When 237Np Mössbauer spectroscopy of NpTiS₃ (space group Pnma) is calculated with DFT (r2SCAN), the Np Mössbauer isomer shift with respect to NpAl₂ is 27 mm/s. When Tb₂SnS₅ (space group Pbam) is calculated with DFT (r2SCAN), the elastic constant C11 is 130 GPa, the elastic constant C12 is 49.5 GPa, the elastic constant C13 is 46.0 GPa, the elastic constant C22 is 158 GPa, the elastic constant C23 is 65.6 GPa and the elastic constant C33 is 167 GPa.